Simulation summary

## ScWTcOs [F-43m]
phonons alone in PBEsol, at 300 K, with spin-orbit coupling results
phonon-limited resistivity at 300 K, with spin-orbit coupling: 9.89 μΩ cm
mean free path of electrons at 300 K, with spin-orbit coupling: 39.6 nm